Simulation summary

compound	space group	case	method	remark	result
ordered Mg0.75Zn0.25O	Cm, no. 8	Co_Mg, Wyckoff position 2a (0.25, 0, 0.92)	r²SCAN with HSE06 band edges	-	zero-phonon energy for electron capture at a centre of charge +1 2.36 eV; Franck–Condon shift for electron capture at charge +1 0.90 eV; avg. phonon energy (e⁻ capture at q = +1) 74 meV; lower-bound estimate of the Huang–Rhys parameter S for electron trapping in charge state +1 12.2; PL peak position for radiative electron capture by the +1 charge state 1.46 eV
ZrP2O7	Pnnm, no. 58	V_O, Wyckoff site 8h, x = 0.2, y = 0.93, z = 0.27	r²SCAN with HSE06 band edges	further charges may be stable; The perfect crystal gains by a distortion that a defect or a carrier set off in another calculation, so it is probably unstable at 0 K, and these numbers are for the undistorted form	zero-phonon energy for electron capture at a centre of charge +1 3.67 eV; Franck–Condon shift for electron capture at charge +1 2.34 eV; avg. phonon energy (e⁻ capture at q = +1) 71 meV; classical barrier for electron capture by multiphonon emission at a center of charge +1 0.19 eV; luminescence band width at 300 K for capture of an electron by the defect with charge +1 1.02 eV